crystal; symmetry; system; functional; remark; result; measured
TlMoCl₅; P1̄; -; r2SCAN+U+rVV10; -; "effective density of valence states at 300 K 8.6e+19 per cm³; distance to the next valence band of its spin 0.01 eV; distance to the valence top of the other spin 0.69 eV"; -
8-MnP₄; -; -; r2SCAN shifted to the HSE06 gap; -; "theoretical onset above band gap 0.25 eV; onset of direct absorption at 10 per μm 2.49 eV; direct absorption at 589 nm 4.8 per μm; efficiency of an ideal solar cell 0.5 μm thick by direct absorption 23.8 %"; -
BiScO₄; P2/c; -; r²SCAN; -; "rms displacement along one axis at 0 K (Bi) 0.027 Å; rms displacement along one axis at 0 K (Sc) 0.041 Å; rms displacement along one axis at 0 K (O) 0.056 Å"; -
Ti₄CrIr₃; P4/mmm; -; r²SCAN; -; "mean field temperature 503 K; Curie Weiss temperature 503 K; magnon bandwidth 376 meV"; -
InS; P63/mmc; -; r2SCAN+rVV10; -; "electron mass (in the ab plane) 0.20 m_e; electron mass (along c) 0.16 m_e"; InS (orthorhombic, Pnnm): electron mass 0.4 m_e
TaOBr₃; C2/m; -; r2SCAN+rVV10; -; volume 26 Å³ per atom; -
thortveitite-type Sc2Ge2O7; C2/m; -1.5% biaxial strain in the (100) plane; r²SCAN; -; "longest distance from Sc to its first shell of neighbours 2.180 Å; strain normal to the (100) plane 1.470 %"; -
C17H16Cl2N2; P-1; -; r2SCAN+rVV10; -; "electrons per atom (filled shells, Cl 3p) 5.1; band centre from the valence band top (filled shells, Cl 3p) -3.14 eV"; -
double perovskite Sr₂YMoO₆; -; -; HSE; -; theoretical band gap 1.2 eV; -
HfVTe₄; P2/m; -; r2SCAN+rVV10; -; "quadrupole coupling size (V) 4.18 MHz; highest NQR line (V) 0.833 MHz"; -
C₁₆H₆CoN₁₀; P2₁/c; -; r2SCAN+rVV10; -; net moment 0.0 μB per atom; -
C₂H₃AgN₄; C2/c; -; r2SCAN+rVV10; -; "shear modulus 10.0 GPa; Young's modulus 27.4 GPa; Poisson ratio 0.37; density 3.17 g/cm³; hydrostatic bulk modulus 27.9 GPa; universal anisotropy index 18"; -
Li₂ZnSnSeTe₃; Cm; -; HSE; -; energy of formation -0.7 eV per atom; -
Ca5Sb2OTe; P4/mmm; -; r2SCAN+rVV10; -; volume 27 Å³ per atom; -
cubic Y₂O₃; Ia3̄; (Ge_Y + Va_Y) complex; r²SCAN; "Ge_Y–v_Y(+2) can rearrange into a lower defect; the host may rearrange around Ge_Y–v_Y(+2); a lower state of Ge_Y–v_Y(+2) may be missing; the host may rearrange around v_Y(+1)"; binding energy (positive if they attract) (Ge_Y(+1) + v_Y(+1) → Ge_Y–v_Y(+2)) 0.48 eV; -
Ti₂Rh; I4/mmm; evaluated at temperature T = 300 K; r²SCAN; -; "median free path (heat carriers) 33 nm; median speed (heat carriers) 2.7 km/s; median lifetime (heat carriers) 13 ps"; -